r²SCAN+rVV10 gives Sc2CI2 [R-3m] a unit-cell volume (hexagonal axes, 15 atoms) of 347.1 Å³.
HISS gives YAl3O6 [R3] a unit-cell volume (hexagonal axes) of 283.9 Å³ and a number of atoms in the cell of 30.
DFT-PBEsol gives YIn2AlO6 [R3] a unit-cell volume (hexagonal axes) of 352.9 Å³ and a number of atoms in the cell of 30.
MACE-MPA-0 (machine-learned potential) gives orthorhombic trititanium aluminide (Ti3Al) [#69] a unit-cell volume of 267.9 Å³ and a number of formula units Z of 4.
PET-OMat-S (machine-learned potential) gives cubic SrPd5 [#216] a unit-cell volume (Z = 4) of 443.9 Å³ and a volume per atom of 18.50 Å³.
DFT-r2SCAN gives cubic NbRuOsGa [#216] a unit-cell volume (16 atoms) of 236.3 Å³.
PET-MAD-S 1.6 (machine-learned potential) predicts that MnP-type PdSn has a unit-cell volume of 156.5 Å³ and a number of formula units Z of 4.
r²SCAN+rVV10 gives La2AsS [R-3m] a unit-cell volume (hexagonal axes) of 328.1 Å³, a number of atoms in the cell of 12 and a volume per atom of 27.34 Å³.
DFT-PBEsol predicts that orthorhombic Ti4CoAl7 [#47] (remark: not the ground state) has a unit-cell volume (12 atoms) of 181.5 Å³.
DFT-r2SCAN gives cubic EuPdSi [#198] a unit-cell volume (12 atoms) of 265.2 Å³.
DFT-r2SCAN predicts that Sr2Os3Si3 [P4/nmm] has a unit-cell volume of 332.8 Å³ and a number of formula units Z of 2.
PET-OMat-S (machine-learned potential) predicts that trigonal Rh2Pd [#164] has a unit-cell volume (Z = 1) of 43.34 Å³.
r²SCAN+U predicts that orthorhombic nickel orthosilicate (Ni2SiO4) [#51] has a unit-cell volume of 137.2 Å³, a number of atoms in the cell of 14 and a volume per atom of 9.800 Å³.
r²SCAN+rVV10 predicts that monoclinic TlBiI4 [#13] has a unit-cell volume (Z = 2) of 512.8 Å³.
DFT-r2SCAN predicts that tetragonal Ta5Ga3 [#140] has a unit-cell volume (Z = 4) of 530.2 Å³.
DFT-r2SCAN gives monoclinic BaCuCrF6 [#5] a unit-cell volume of 285.4 Å³ and a number of formula units Z of 2.
DFT-PBE gives BiRuSc2O6 [R3] a unit-cell volume (hexagonal axes, 30 atoms) of 384.8 Å³.
SevenNet-l3i5 (machine-learned potential) predicts that orthorhombic Zr2WVO8 [#65] has a unit-cell volume of 298.6 Å³ and a number of formula units Z of 2.
GFN1-xTB (tight binding) predicts that wurtzite aluminum arsenide [#186] has a unit-cell volume of 86.76 Å³ and a number of formula units Z of 2.
DFT-r2SCAN gives orthorhombic HfWMn [#74] a unit-cell volume of 197.6 Å³ and a number of formula units Z of 4.
r²SCAN+U gives rhombohedral Co2GeO5 [#155] a unit-cell volume (hexagonal axes) of 526.1 Å³, a number of formula units Z of 6 and a volume per atom of 10.96 Å³.
DFT-PBEsol predicts that tetragonal Rb2VBr5 [#107] has a unit-cell volume (16 atoms) of 558.9 Å³.
DFT-r2SCAN predicts that orthorhombic Lu6Ni2In [#71] has a unit-cell volume (36 atoms) of 838.1 Å³.
r²SCAN+rVV10 predicts that orthorhombic Mg2CdMnTe4 [#62] has a unit-cell volume (Z = 4) of 1072 Å³.
DFT-r2SCAN predicts that orthorhombic Mg3RuC4 [#71] has a unit-cell volume of 177.9 Å³ and a number of formula units Z of 2.
r²SCAN+D3(BJ) gives monoclinic C26H10F4S4 [#14] a unit-cell volume of 989.1 Å³ and a number of atoms in the cell of 88.
WC gives cubic lutetium dihydride a unit-cell volume (12 atoms) of 121.4 Å³.
r²SCAN+rVV10 predicts that trigonal HfPtSe2Te2 [#156] has a unit-cell volume (Z = 1) of 157.2 Å³ and a volume per atom of 26.20 Å³.
EAM (force field) gives Ti7Fe4Co2 [C2/m] a unit-cell volume (Z = 2) of 374.8 Å³.
DFT-r2SCAN gives monoclinic Pd4SiGe3 [#11] a unit-cell volume of 252.8 Å³, a number of atoms in the cell of 16 and a volume per atom of 15.80 Å³.
DFT-PBEsol gives Sr2CuSi [Amm2] a unit-cell volume of 217.1 Å³, a number of atoms in the cell of 8 and a volume per atom of 27.14 Å³.
r²SCAN+U gives monoclinic Sr7Cu8NiO16 [#8] a unit-cell volume of 826.2 Å³, a number of formula units Z of 2 and a volume per atom of 12.91 Å³.